Computed values

| compound | space group | case | functional | remark | result |
|---|---|---|---|---|---|
| hexagonal MgZrAs$_{2}$ (10$\bar{1}$2) | P6$_{3}$mc | - | r²SCAN | - | surface energy 1.00 J/m² |
| orthorhombic Zr$_{2}$NiPd | Amm2 | - | r²SCAN | - | electrons per atom (filled shells, Zr 4d) 3.0; band centre from the Fermi level (filled shells, Zr 4d) -2.26 eV; electrons per atom (filled shells, Ni 3d) 8.8; band centre from the Fermi level (filled shells, Ni 3d) -2.23 eV; electrons per atom (filled shells, Pd 4d) 9.1; band centre from the Fermi level (filled shells, Pd 4d) -4.33 eV |
| rhombohedral CaGe(SO$_{4}$)$_{3}$ | R3c | at a temperature of 300 K | r²SCAN | - | isochoric heat capacity 1.96 MJ/(m³ K) |
| monoclinic In$_{3}$AsS$_{3}$ | Cm | - | an optimally tuned hybrid (PBE-based, with a spin-orbit correction) | - | calculated excess of the least direct gap over the band gap, by the optimally tuned hybrid 0.06 eV |
| tetragonal Ba$_{2}$SrSnN | P4/mmm | - | r²SCAN+rVV10 | - | volume 31.6 Å³ per atom |
| MoI3 | P63/mcm | - | r²SCAN+U+rVV10 | - | vibrational free energy (50 K) 18 meV/atom; vibrational free energy (100 K) 9 meV/atom; vibrational free energy (200 K) -22 meV/atom; vibrational free energy (298 K) -65 meV/atom; vibrational free energy (600 K) -242 meV/atom; vibrational free energy (1000 K) -535 meV/atom |
| tetragonal HfCu$_{4}$Al$_{3}$ | P4/mmm | constrained to the HfIr$_{4}$Al$_{3}$ lattice | HISS | - | density of states within about 0.2 eV of the Fermi level 0.255 states/eV per atom |
| orthorhombic CsKTlSb | Amm2 | - | r²SCAN+rVV10 | - | distance to the next valence band 0.28 eV |
| Ho2CuGe6 | Amm2 | - | r²SCAN | - | plasma frequency 3.92 eV; rms Fermi velocity 7.30 ×10⁵ m/s; resistivity times mean free path 25.5 ×10⁻¹⁶ Ω m²; lowest plasma frequency 2.93 eV; highest plasma frequency 4.46 eV; resistivity times mean free path along best axis 21.5 ×10⁻¹⁶ Ω m² |
| tetragonal BaZnIn$_{2}$Sn | I4mm | - | r²SCAN | metallic, and in good metals electrons carry most of the heat | electronic thermal conductivity by Wiedemann Franz at 300 K 23 W/(m K); bulk over shear modulus 1.71; longitudinal sound speed 3.45 km/s; transverse sound speed 1.98 km/s; mean sound speed 2.20 km/s; Debye temperature 216 K; minimum lattice thermal conductivity 0.45 W/(m K) |
| cubic Mg$_{3}$HgSe$_{4}$ | P$\bar{4}$3m | hole carriers | HSE06+SOC | - | Seebeck coefficient at 600 K (doping 1e+18 per cm³) 679 μV/K; Seebeck coefficient at 600 K (doping 1e+19 per cm³) 481 μV/K; Seebeck coefficient at 600 K (doping 1e+20 per cm³) 288 μV/K; Seebeck coefficient at 600 K (doping 1e+21 per cm³) 131 μV/K |
| tetragonal CsKCd$_{2}$Cl$_{4}$Br$_{2}$ | I4/mmm | - | GAM | - | transverse speed of sound in a polycrystal 1.823 km/s; elastic Debye temperature 190.4 K |
| orthorhombic LiPdGaO$_{4}$ | Imma | - | r²SCAN shifted to the HSE06 gap | - | onset of direct absorption at 1 per μm 3.67 eV; calculated onset above band gap 0.85 eV; onset of direct absorption at 10 per μm 3.95 eV; direct absorption at 589 nm 0.00 per μm; efficiency of an ideal solar cell 0.5 μm thick by direct absorption 0.5 % |
| TiNiGe | Pnma | -2% uniaxial strain along [010] | HSE06 | - | calculated band gap 0.00 eV |
| YP5 | P21/m | - | HSE06 | - | calculated least direct gap 1.37 eV; calculated band gap with spin-orbit coupling 0.70 eV |
| K2LiBaBr5 | Cmc21 | - | r²SCAN+rVV10 | - | mean electron effective mass 0.72 electron masses |
| monoclinic YCuAg | C2/m | - | r²SCAN | - | states at the Fermi level 0.46 per eV per atom |
| hexagonal Zr$_{6}$Ge$_{2}$Si | P$\bar{6}$2m | - | r²SCAN | - | wavelength (dip in reflectance) 440 nm; reflectance (dip in reflectance) 37 % |
| orthorhombic Sr$_{4}$Cu$_{3}$Zn | Pmm2 | - | r²SCAN | - | width of hyperbolic range 0.00 eV; mean interband ε2 from 800 to 2500 nm 30 |
| Fe3Ir4 | I4/mmm | - | r²SCAN | - | bulk modulus 260 GPa |
| Cs2PdHg2Cl8 | C2/m | on the lattice of Rb2PdHg2Cl8 | r²SCAN | - | calculated band gap 2.05 eV |
| orthorhombic HfTi$_{2}$Fe$_{3}$Rh$_{3}$Ga$_{3}$ | Imm2 | - | HSE06 | - | formation energy -0.57 eV per atom |
| film of monoclinic MgV$_{2}$O$_{6}$ (10$\bar{1}$) on orthorhombic GeS (100) | - | - | r²SCAN+rVV10 with HSE06 band edges | - | valence offset (film less substrate) -3.06 eV; conduction offset (film less substrate) -0.77 eV |
| rhombohedral Tl$_{2}$YGaI$_{6}$ | R3 | - | r²SCAN+rVV10 | - | volume 42.4 Å³ per atom |